Task: estimate the r²SCAN+rVV10 result for Cu2CdSiTe4(103) [I-42m] with a PtGe(001) [Pnma] overlayer.
Answer: shortest distance across 2.39 Å and interface dipole -0.01 eV

Task: estimate the r²SCAN result for Zr6NiSb2 [P-62m].
Answer: bulk modulus 121 GPa

Q: What does OFR2 give for ordered HfTa0.5Nb0.5N2 [P3m1]?
A: The calculated band gap is 0.00 eV.

Q: What does r²SCAN+rVV10 and r²SCAN give for Sr2ZnSbP [Cmc21]?
A: The elastic constant (C11) is 114 GPa, the elastic constant (C12) is 27.9 GPa, the elastic constant (C13) is 17.8 GPa, the elastic constant (C22) is 79.1 GPa, the elastic constant (C23) is 19.4 GPa and the elastic constant (C33) is 69.8 GPa.

Task: estimate the r²SCAN+rVV10 result for TlScTe2 [R-3m].
Answer: formation energy -1.08 eV per atom

Task: estimate the EAM (force field) result for TaMo4Ni [P3m1].
Answer: volume 16.5 Å³ per atom

Task: estimate the r²SCAN+D4 result for ScGeTe4 [Cmc21].
Answer: bulk modulus 23 GPa

Q: What does r²SCAN+rVV10 give for MgGa2S4 [R-3m] (remark: without LO-TO splitting)?
A: The highest zone-center phonon is 470 cm⁻¹.

Q: What does r²SCAN give for the point defect C_P (site 3 of 3) in ordered In0.25Al0.75P0.75As0.25 [Pmm2] (1 in 12)?
A: The substitution energy is 2.79 eV.

Task: estimate the r²SCAN result for the (100) surface of TiW7 [P4/mmm] (ending in TiW3 over 4 W and, on the other side, ending in 4 W over TiW3).
Answer: mean surface energy 3.38 J/m² and mean tensile surface stress averaged over directions 4.4 N/m

Q: What does r²SCAN+rVV10 give for C16H16CoN2O4 [P-1]?
A: The elastic constant (C45) is -5.0 GPa, the elastic constant (C46) is -8.4 GPa and the elastic constant (C56) is -2.9 GPa.

Q: What does PBEsol give for Ti3Ru3Ni2Al2 [Amm2]?
A: The volume is 13.3 Å³ per atom.

Q: What does r²SCAN give for ScRuB4 [Cmmm]?
A: The bulk modulus is 244 GPa.

Q: What does r²SCAN give for Mg2Ni2Ga3 [C2/m]?
A: The formation energy is -0.37 eV per atom.

Task: estimate the HSE06 result for RaY2Mn2O7 [I4/mmm].
Answer: calculated gap of one spin 4.17 eV

Task: estimate the r²SCAN with HSE06 band edges result for the point defect K_Ba in BaZn2Si2O7 [Cmcm] (in the growth that favours it most) (remark: further charges may be stable).
Answer: formation energy with Fermi level in mid gap 0.21 eV